Pb<sub>4</sub>SeBr<sub>6</sub> in No. 44
functional: r2SCAN+rVV10
band centre from the valence band top (filled shells, Br 4p): -2.21 eV

Rb<sub>2</sub>Y<sub>2</sub>Te<sub>3</sub>Se in No. 156
functional: r2SCAN+rVV10
band centre from the valence band top (filled shells, Te 5p): -1.72 eV
electrons per atom (filled shells, Se 4p): 4.9
band centre from the valence band top (filled shells, Se 4p): -2.33 eV

BiFe<sub>2</sub>I<sub>8</sub> in No. 8
functional: r2SCAN+U+rVV10
band centre from the valence band top (filled shells, I 5p): -1.76 eV